Computed values

With HSE06, we obtain for Hf_i in Hf3GeO8 (P-43m) a transition level above valence band (-2/-3) of 5.90 eV and a transition level below conduction band (-2/-3) of 0.21 eV.